* monoclinic MgZn₂STeSe (C2, No. 5): DFT (PBEsol) hole mass (harmonic mean over directions) 0.330 m_e, shear modulus (Hill average) 22.21 GPa, Young's modulus (Hill average) 58.90 GPa, highest zone-centre vibration of the computed cell 333.4 cm⁻¹, energy of mixing from MgZn2SSe2 and MgZn2STe2 in the Imm2 structure 7.083 meV/atom, Poisson's ratio (Hill average) 0.326
* trigonal GaAl₂PSb₂ (P3m1, No. 156), +3.6% biaxial strain in the (0001) plane: DFT (PBEsol) lowest optical phonon at the zone centre (negative if imaginary) 45.25 cm⁻¹, mean lattice thermal conductivity at 300 K 10.87 W/(m K), lattice thermal conductivity across the c axis at 300 K 10.79 W/(m K), lattice thermal conductivity along the c axis at 300 K 11.02 W/(m K), mean lattice thermal conductivity at 300 K with a single isotope of each element 11.02 W/(m K)
* orthorhombic Ti₂NbSi (Cmcm, No. 63): r2SCAN meta-GGA resistivity times mean free path along worst axis 23.8 ×10⁻¹⁶ Ω m²
* tetragonal VMn₂Ge (P4/mmm, No. 123), -2.4% biaxial strain in the (100) plane: AM05 density of states within about 0.2 eV of the Fermi level 0.806 states/eV per atom, mean Fermi velocity 2.367 10⁵ m/s, spin polarisation near the Fermi level -56.36 %, largest spin moment on one atom 0.574 μB
* cubic Ti₇WN₈ (Fm-3m, No. 225): r2SCAN meta-GGA bulk modulus 309 GPa
* orthorhombic La₂NiCuZn₄ (Amm2, No. 38): r2SCAN meta-GGA mean Bader charge (La) 1.32 e, mean Bader charge (Ni) -0.71 e, mean Bader charge (Cu) -0.64 e, mean Bader charge (Zn) -0.32 e
* trigonal Fe₆Ga₂Al (P-3m1, No. 164), double counting: fixed, bands: r2scan, kelvin: 600, wavelength: 5000: r2SCAN+DMFT at 600 K with a fixed double counting paramagnet's gap in DMFT's optics 0.0 eV, reflectance at 5000 nm by DMFT 82 %, absorption coefficient at 5000 nm by DMFT 25.8 per μm, weight of the conductivity under 0.5 eV by DMFT, as a share of the bands' 94 %, solar absorptance of a flat surface by DMFT 41.8 %, daylight transmittance of a metal's 10 nm film by DMFT 26 %
* monoclinic Ag₂Sb (C2/m, No. 12): r2SCAN meta-GGA electrons per atom (filled shells, Ag 4d) 9.9, band centre from the Fermi level (filled shells, Ag 4d) -4.95 eV, electrons per atom (filled shells, Sb 5s) 1.8, band centre from the Fermi level (filled shells, Sb 5s) -9.26 eV, electrons per atom (filled shells, Sb 5p) 3.6, band centre from the Fermi level (filled shells, Sb 5p) -3.35 eV
* rhombohedral Y₈GeSe₄S₃ (R-3m, No. 166): HSE06 hybrid DFT computed band gap 0.00 eV
* trigonal LaYO₂(CN₂) (P3m1, No. 156): r2SCAN meta-GGA mean phonon frequency (La) 151 cm-1, mean phonon frequency (Y) 179 cm-1, mean phonon frequency (C) 845 cm-1, mean phonon frequency (O) 397 cm-1, mean phonon frequency (N) 539 cm-1
* tetragonal CuCrSbO₆ (P4₂nm, No. 102): r2SCAN+U electron mass (in the ab plane) 1.3 m_e, electron mass (along c) 2.9 m_e
* triclinic Cu₂HgSiS₂TeSe (P1, No. 1), -4.5% biaxial strain in the (001) plane: HSE06 hybrid DFT lattice constant a 5.460 Å, lattice constant b 5.468 Å, lattice constant c 6.874 Å, density 6.044 g/cm³, mean distance to the nearest neighbour 2.295 Å, shortest distance from Te to its first shell of neighbours 2.488 Å
* Y3InP (Pnma): r2SCAN+rVV10 log moment slope with log volume 0.79, hydrostatic bulk modulus 63.4 GPa
* SmPdAs (P63mc), holes: r2SCAN + SOC (remark: The undoped crystal's own electrons and holes change the coefficient by 10 μV/K or more up to 10²⁰ per cm³ at 300 K, up to 10²⁰ at 600 K and up to 10²¹ at 900 K, and the second set's often at heavier doping and lower temperature too. Those values, of which some even have their sign reversed, hang on the overlap, and on giving electrons and holes the same relaxation time. r2SCAN can close a real gap. In the DFT code and without spin-orbit coupling, HSE06 gives these bands no gap) Seebeck coefficient at 900 K (doping 1e+18 per cm³) -7 μV/K, Seebeck coefficient at 900 K (doping 1e+19 per cm³) -7 μV/K, Seebeck coefficient at 900 K (doping 1e+20 per cm³) -2 μV/K, Seebeck coefficient at 900 K (doping 1e+21 per cm³) 34 μV/K
* orthorhombic K₂AgTaS₄ (Fddd, No. 70), CB electrons: r2SCAN + SOC Seebeck coefficient at 300 K (doping 1e+18 per cm³) -645 μV/K, Seebeck coefficient at 300 K (doping 1e+19 per cm³) -447 μV/K, Seebeck coefficient at 300 K (doping 1e+20 per cm³) -256 μV/K, Seebeck coefficient at 300 K (doping 1e+21 per cm³) -96 μV/K
* Na5Nd4Si4O16F (I-4): r2SCAN meta-GGA (remark: signs depend on the cell's orientation) ions' part of the Pockels coefficient (r63) 0.34 pm/V, ions' part of the Pockels coefficient (r41) 0.20 pm/V, ions' part of the Pockels coefficient (r13) -0.03 pm/V, ions' part of the Pockels coefficient (r51) -0.06 pm/V